First-principles data

Ba2Ag4Sn3Bi (P-4m2) was studied in r2SCAN (remark: metallic, and in good metals electrons carry most of the heat), where its bulk modulus divided by modulus of rigidity equals 3.21, its longitudinal acoustic velocity equals 3.13 km s⁻¹, its transverse wave speed cT equals 1.47 km s⁻¹, its average sound velocity equals 1.65 km s⁻¹, its TD equals 163 K and its minimum lattice thermal conductivity κ_min equals 0.37 W/mK.